When intermetallic Nb$_{2}$RhAu (P4/mmm) is calculated with r²SCAN, the convex hull distance ΔE$_{hull}$ is 14 meV per atom, the cohesive energy of the solid is 5.74 eV/atom, the Fermi-level density of states is 0.81 per eV per atom, the Sommerfeld parameter γ from the bare DOS at E$_{F}$ is 7.64 mJ/(mol K²), the density is 12.24 g cm⁻³ and the energy of formation including the spin-orbit interaction is -0.328 eV/atom.

When intermetallic BaSrAg$_{2}$Bi$_{2}$ (P$\bar{3}$m1) is calculated with r2SCAN+rVV10, the convex hull distance ΔE$_{hull}$ is 0.0 meV per atom, the cohesive energy of the solid is 3.36 eV/atom, the Fermi-level density of states is 0.006 per eV per atom, the Sommerfeld parameter γ from the bare DOS at E$_{F}$ is 0.078 mJ/(mol K²), the density is 7.67 g cm⁻³ and the energy of formation including the spin-orbit interaction is -0.737 eV/atom.